DFT results

r2SCAN+U run on Ca2MnO4 (space group I4/mmm, #139) finished: bulk modulus B = 159 GPa